First-principles data

Cr2As (space group P-62m), dilute solid solution of silicon | r2SCAN (remark: it replaces As) | heat of solution at saturation: -0.26 eV | change of volume: -3.3 Å³ per solute atom
ScB12 (space group Fm-3m), dilute O solute on B's site | r2SCAN | heat of solution at saturation: 4.93 eV | change of volume: -2.3 Å³ per solute atom | strongest binding with a neighbouring vacancy: 1.52 eV
titanium mononitride, dilute vanadium-on-titanium substitution | r2SCAN | heat of solution at saturation: 0.16 eV | change of volume: -0.8 Å³ per solute atom | solute moment: 1.4 μB